{"formula": "FeTi4(PO4)6", "sg": "P-1", "xc": "r²SCAN+U", "net spin moment [μ_B/atom]": 0.11}
{"formula": "Ag₅Pd₄Sm", "sg": "P4/mmm", "xc": "DFT (r2SCAN)", "remark": "4f moments left out", "net spin moment [μ_B/atom]": 0.00}
{"formula": "Cr5Mn", "case": "(100) film, about 13 Å thick ({100} on the underlying cubic axes)", "xc": "BEEF-vdW", "remark": "doubtful", "net spin moment [μ_B/atom]": 0.46}
{"formula": "ReW₃Sc", "sg": "R3m", "xc": "DFT (r2SCAN)", "net spin moment [μ_B/atom]": 0.00}
{"formula": "NiMg₄O₅", "sg": "C2/m", "case": "magnetic ordering: 120° spiral", "xc": "DFT-PBEsol", "net spin moment [μ_B/atom]": 0.00}
{"formula": "FeRuP₂", "sg": "P2₁/m", "case": "(001) in-plane biaxial strain of +1%, no out-of-plane cell relaxation", "xc": "DFT (r2SCAN)", "net spin moment [μ_B/atom]": 0.11}
{"formula": "Ni2In-type FeMnGe", "sg": "P6₃/mmc", "xc": "rSCAN", "net spin moment [μ_B/atom]": 1.94}
{"formula": "Ni₃FeCo₄", "sg": "Im-3m", "xc": "DFT (r2SCAN)", "net spin moment [μ_B/atom]": 1.58}